Computed values

r2SCAN+rVV10 predicts that amorphous Si oxynitride with 16% N (remark: a learned potential made the glass; the cells have voids) has a phonon entropy at 300 K of 1.55 k_B per atom and a ZPE of 106 meV/atom.
r2SCAN+rVV10 predicts that non-crystalline aluminum yttrium strontium oxide (Al0.62Y0.25Sr0.13O1.435) (remark: a learned potential made the glass) has a phonon entropy at 300 K of 2.07 k_B per atom and a ZPE of 78.2 meV/atom.
DFT (r2SCAN) gives a-Cu3La (remark: a learned potential made the glass) a phonon entropy at 300 K of 5.03 k_B per atom and a ZPE of 22.7 meV/atom.
r2SCAN+rVV10 predicts that non-crystalline Se-Ge-Sb-Ga (25 at.% Ge, 14 at.% Sb and 6 at.% Ga, balance Se) (remark: a learned potential made the glass) has a phonon entropy at 300 K of 4.97 k_B per atom and a ZPE of 25.4 meV/atom.